Simulation summary

tetragonal Ca2Rh3PdSb4 (calcium rhodium palladium antimonide) (P-4m2) was studied in r²SCAN, where its ε′(633 nm) equals -4.2 and its ε2 at 633 nm equals 8.2. Within r²SCAN, orthorhombic Sn2Al2PdIrY3 (Amm2) is found to have an ε′(633 nm) of 5.3 and an ε2 at 633 nm of 16. orthorhombic V3Ru3Pt2 intermetallic (Pmmm) was studied in r²SCAN, where its ε′(633 nm) equals 2.3 and its ε2 at 633 nm equals 44. trigonal La2RhPd3In2 intermetallic (P3m1) was studied in r²SCAN, where its ε′(633 nm) equals -3.3 and its ε2 at 633 nm equals 11. Mg3Co3Si8 (F-43m) was studied in r²SCAN, where its ε′(633 nm) equals 9.2 and its ε2 at 633 nm equals 22. orthorhombic SrZnIn4 intermetallic (Cmcm) was studied in r²SCAN, where its ε′(633 nm) equals -21 and its ε2 at 633 nm equals 25. Within r²SCAN, La2Co (Pnma) is found to have an ε′(633 nm) of 6.6 and an ε2 at 633 nm of 25. Within r²SCAN, orthorhombic Zr3ZnC (zirconium zinc carbide) (Cmcm) is found to have an ε′(633 nm) of -1.5 and an ε2 at 633 nm of 14. NaV2Cl6 (C2/m) was studied in r2SCAN+U, where its ε′(633 nm) equals 3.6 and its ε2 at 633 nm equals 0.00. tetragonal Y2CuGa intermetallic (P4/mmm) was studied in r²SCAN, where its ε′(633 nm) equals -2.5 and its ε2 at 633 nm equals 19. hexagonal Fe6GaGe (iron gallium germanide) (P-6m2) was studied in r²SCAN, where its ε′(633 nm) equals -0.78 and its ε2 at 633 nm equals 23. Within r²SCAN, orthorhombic CaZn2Ga3 intermetallic (Immm) is found to have an ε′(633 nm) of -15 and an ε2 at 633 nm of 27.